DFT results

yttrium oxyorthogermanate in Pnma, #62 by DFT-r2SCAN -> average self-force constant of Y 228 N/m, average self-force constant of Ge 494 N/m, average self-force constant of O 216 N/m